[DFT-r2SCAN] SrAuAs [P-6m2], +1.6% biaxial strain in the (0001) plane: out-of-plane strain normal to (0001) = -0.918 %
[DFT-r2SCAN] ordered Rb0.8K0.2H [R-3m, No. 166], (0001) biaxial strain, ε = -3%: out-of-plane strain normal to (0001) = 1.867 %